Calculated properties

At the r2SCAN+rVV10 level, AgI3 (space group Immm) shows a cell volume of 281.5 Å³, a number of formula units Z of 2 and a volume per atom of 35.19 Å³.

At the r2SCANh level, Ca23InPaW7O48 (space group P-1, #2) shows a cell volume (80 atoms) of 1033 Å³ and a volume per atom of 12.91 Å³.

At the r2SCAN+rVV10 level, Ba2La2Bi3 (space group R-3m) shows a cell volume (hexagonal axes, Z = 3) of 931.4 Å³.

According to DFT (r2SCAN), sodium europium molybdate (space group I-4, #82) has a cell volume of 311.0 Å³, a number of atoms in the cell of 24 and a volume per atom of 12.96 Å³.

According to DFT (LDA), triiron silicide (space group Fm-3m, #225) has a cell volume (16 atoms) of 165.5 Å³ and a volume per atom of 10.34 Å³.

At the DFT (LDA) level, Mg2TiO4 (space group C2/m) shows a cell volume (Z = 2) of 159.1 Å³.

At the DFT (LDA) level, rhombohedral AgBiSe2 (space group R-3m) shows a cell volume (hexagonal axes, Z = 3) of 279.5 Å³ and a volume per atom of 23.29 Å³.

At the DFT (PBEsol) level, W2TaMoGe2Si6 (space group I4mm, #107) shows a cell volume (24 atoms) of 335.5 Å³.

At the SCAN level, Ba2ZnV2O8 (space group P2_1/c, #14) shows a cell volume of 785.2 Å³ and a number of formula units Z of 4.

At the revPBE level, yttrium chloride (space group C2/m, #12) (remark: it relaxed far from the starting structure) shows a cell volume of 695.2 Å³, a number of atoms in the cell of 16 and a volume per atom of 43.45 Å³.

At the DFT (r2SCAN) level, CaAlGeH (space group P6_3mc, #186) shows a cell volume (8 atoms) of 149.2 Å³.

At the DFT (PBE) level, Tl6TeO6 (space group R-3) shows a cell volume (hexagonal axes) of 917.2 Å³ and a number of atoms in the cell of 39.

According to DFT (PBEsol), TiCuSn (space group P6_3mc, #186) has a cell volume of 98.19 Å³, a number of formula units Z of 2 and a volume per atom of 16.37 Å³.

At the DFT (r2SCAN) level, Ir4Ag2Rh (space group Cmcm, #63) shows a cell volume of 420.0 Å³, a number of atoms in the cell of 28 and a volume per atom of 15.00 Å³.

At the DFT (LDA) level, CdSc2SnO6 (space group P-6m2) shows a cell volume of 127.1 Å³, a number of formula units Z of 1 and a volume per atom of 12.71 Å³.

According to DFT (r2SCAN), Pd2CrSe4 (space group C2/m, #12) has a cell volume of 271.0 Å³ and a number of formula units Z of 2.

According to MACE-MPA-0+D3(BJ) (machine-learned potential), MgCd3O4 (space group Pm, #6) has a cell volume (16 atoms) of 245.0 Å³ and a volume per atom of 15.31 Å³.

At the DFT (PBE) level, Ga4PAs2Sb (space group Cm) shows a cell volume (16 atoms) of 391.4 Å³.

At the r2SCAN+rVV10 level, Mg2HgZn3O6 (space group P3m1) shows a cell volume of 149.5 Å³ and a number of atoms in the cell of 12.

According to SevenNet-0 (machine-learned potential), Hg2BrI (space group I4mm) has a cell volume (8 atoms) of 306.4 Å³.

According to SevenNet-l3i5 (machine-learned potential), FeAlO3 (space group R-3, #148) has a cell volume (hexagonal axes, 30 atoms) of 289.2 Å³.

At the DFT (PBEsol) level, Ga3N2Sb (space group P3m1, #156) shows a cell volume of 187.1 Å³ and a number of formula units Z of 2.

At the PBEsol+D3(BJ) level, chalcopyrite BeSiAs2 shows a cell volume (16 atoms) of 293.2 Å³.

At the r2SCAN+rVV10 level, MgHg4Te5 (space group P3m1, #156) shows a cell volume of 690.4 Å³ and a number of formula units Z of 2.

According to DFT (r2SCAN), HfSnO4 (space group Pmn2_1, #31) has a cell volume of 122.2 Å³, a number of atoms in the cell of 12 and a volume per atom of 10.19 Å³.

According to MACE-MPA-0 (machine-learned potential), NbMnFe (space group Imma, #74) has a cell volume of 156.7 Å³ and a number of formula units Z of 4.

According to PET-OMAD-S (machine-learned potential), Cd3S2Se (space group Imm2) has a cell volume (12 atoms) of 309.8 Å³.

According to DFT (PBE), Ca2MnAs2 (space group Ibam) has a cell volume of 477.4 Å³ and a number of atoms in the cell of 20.

At the DFT (LDA) level, BaSiN2 (space group Cmce, #64) shows a cell volume (Z = 8) of 465.3 Å³.

According to PET-OMat-S (machine-learned potential), RuIr2NiSi8 (space group Pmmm, #47) has a cell volume (12 atoms) of 179.9 Å³.

According to DFT (PBEsol), LaPdGeN (space group P4/nmm, #129) has a cell volume of 136.9 Å³, a number of atoms in the cell of 8 and a volume per atom of 17.11 Å³.

At the DFT (PBEsol) level, Sc2GaAl2As5 (space group Imm2, #44) shows a cell volume (20 atoms) of 493.4 Å³.